{"formula": "Pd5Au5In2", "sg": "C2/m", "xc": "DFT (r2SCAN)", "E_form [eV atom⁻¹]": -0.32}